Q: What does GGA-PBEsol give for CaLaIr$_3$Rh in R$\bar{3}$m?
A: The cell volume (hexagonal axes, Z = 6) is 649.1 Å³.

Q: What does HSE06 give for Mo6CuPt in Pm-3?
A: The cell volume is 119.0 Å³ and the number of atoms in the cell is 8.

Q: What does r²SCAN give for TaRh in Cmmm?
A: The cell volume (8 atoms) is 126.3 Å³.

Q: What does GGA-PBEsol give for SrCaAu$_2$Zn in Imm2?
A: The cell volume (10 atoms) is 237.6 Å³.

Task: estimate the r²SCAN result for HfNiP in P63/mmc.
Answer: cell volume (6 atoms) 85.52 Å³

Q: What does PET-OMAD-S (machine-learned potential) give for Hg3Zn3S5Te in P3m1?
A: The cell volume (Z = 1) is 282.5 Å³ and the volume per atom is 23.55 Å³.

Q: What does SevenNet-0 (machine-learned potential) give for Li$_2$CdSiSe$_4$ in I$\bar{4}$2m?
A: The cell volume (Z = 2) is 396.4 Å³.

Q: What does r²SCAN+SOC give for MgIr4Zn2Ga in P4/mmm?
A: The cell volume (8 atoms) is 110.7 Å³.

Q: What does MACE-MPA-0 (machine-learned potential) give for Ti$_3$RuAg$_4$ in P4/mmm?
A: The cell volume (Z = 1) is 133.6 Å³.

Task: estimate the r²SCAN+SOC result for In$_2$Al$_2$N$_3$Sb in Pm.
Answer: cell volume (Z = 1) 133.0 Å³

Task: estimate the GGA-PBEsol result for GaAl$_2$AsBi$_2$ in P3m1.
Answer: cell volume (12 atoms) 344.6 Å³

Q: What does r²SCAN give for La$_2$FeN$_2$ in I4/mmm?
A: The cell volume (Z = 2) is 176.1 Å³ and the volume per atom is 17.61 Å³.